Q: What does r2SCAN give for antifluorite Mg2Ge in Fm-3m, #225?
A: The unit cell volume is 258.0 Å³, the number of formula units Z is 4 and the volume per atom is 21.50 Å³.

Q: What does r2SCAN give for NdScO3 in P63cm, #185?
A: The unit cell volume is 434.1 Å³ and the number of formula units Z is 6.

Q: What does PBE give for CuAuO2 in R-3m, #166?
A: The unit cell volume (hexagonal axes) is 176.6 Å³ and the number of formula units Z is 3.

Q: What does r2SCAN give for Ca2LaAlN in P4/mmm?
A: The unit cell volume (Z = 1) is 122.5 Å³.